Heusler Co2FeGe [Fm-3m] by Meep, on r2SCAN → wire-grid polarisation extinction ratio for 248 nm light 29.6 dB, wire-grid transmission for the passed polarisation at 248 nm 44 %
Cs3Tl7Bi4 [C2/m, monoclinic] by Meep, on r2SCAN+rVV10 → wire-grid polarisation extinction ratio for 248 nm light 14.7 dB, wire-grid transmission for the passed polarisation at 248 nm 41 %
Sc4Sb3S [Cmmm, orthorhombic] by Meep, on r2SCAN+rVV10 → wire-grid polarisation extinction ratio for 248 nm light 26.8 dB, wire-grid transmission for the passed polarisation at 248 nm 45 %